Calculations on CrB-type CaSi with r²SCAN yield a highest phonon energy ħω_max of 47 meV.

With PBEsol + spin-orbit coupling, we obtain for C14 Laves phase YbCd2 a highest phonon energy ħω_max of 23 meV.

With PBEsol + spin-orbit coupling, we obtain for ScRe2 in P63/mmc a highest phonon energy ħω_max of 33 meV.

With r²SCAN, we obtain for BaGe in Cmcm a highest phonon energy ħω_max of 23 meV.

With PBEsol + spin-orbit coupling, we obtain for Ir2ZnAl in P4/mmm a highest phonon energy ħω_max of 48 meV.

With r²SCAN, we obtain for LaRu2Al2B in P4/mmm a highest phonon energy ħω_max of 84 meV.